Calculated properties

Y2S3 in P21/m by HSE06 -> computed lowest direct bandgap 2.00 eV, bandgap calculated with spin–orbit coupling (SOC) 1.99 eV [experiment: Y2S3 (monoclinic, P21/m): band gap 2.58 eV]
InLaF6 in Fm-3m by r2SCAN+D4 (remark: without LO-TO splitting) -> highest phonon wavenumber at q = 0 (without LO–TO splitting) 594 1/cm
Li2ScGaTe4 in I-4 by PBEsol -> GH 6.93 GPa, Young's modulus E in the Hill approximation 19.15 GPa, elastic stiffness c11 32.14 GPa, elastic stiffness c12 22.07 GPa, elastic stiffness c13 24.72 GPa
Ti3Al in Pmmn by r2SCAN -> ε″ (interband, 3 eV) 16, ε″ (interband, 5 eV) 5.9
Sn4RuTe2 in P-3m1 by r2SCAN (remark: the magnetic order is undecided) -> largest site-resolved magnetic moment 0.39 μB, magnetisation μ0M 0.05 T, absolute spin polarisation at the Fermi level 7 %, energy change from FM to the most stable non-FM ordering 2 meV per magnetic atom
SrCu2S2 in Pnma by r2SCAN -> electron DOS effective mass 0.29 m₀, conduction band effective density of states Nc at 300 K 3.9e+18 cm⁻³, spacing of the two lowest CBs 0.34 eV, hole eff. mass 0.85 m₀, DOS effective mass m*_DOS (holes) 1.2 m₀, NV (300 K) 3.2e+19 cm⁻³
TaLuO4 in I41/a, Ta_Lu, optimal growth conditions for forming the defect by r2SCAN with HSE06 band edges (remark: further charges may be stable) -> formation energy (EF = Eg/2) -1.38 eV
Cr2Mn3Si3O12 garnet by r2SCAN+U -> valence band edge splitting ΔEv between spin channels 1.69 eV, absolute difference between majority- and minority-spin CBM energies 0.18 eV